Ga$_{8}$N$_{7}$P (space group Cm, no. 8), neutral N monovacancy (V$_{N}$) (site 5 of 5), 32-atom cell, from the pure elements
functional: HSE06
remark: doubtful: it includes the strain energy of another functional's geometry
E$_{form}$: 3.61 eV

Nb2Co, (101) film, about 10 Å thick
functional: OFR2
density of electronic states g(E) within roughly 0.2 eV on either side of the Fermi level: 1.134 states/eV per atom